compound	symmetry	theory	AFQMC correction to the cohesive energy [eV/atom]
Ba2 O8 P2 Sr1	R-3m, #166	AFQMC on cohesion (against r2SCAN)	-0.05
K2MgBr4	Cmmm	AFQMC on cohesion (against r2SCAN+rVV10)	-0.04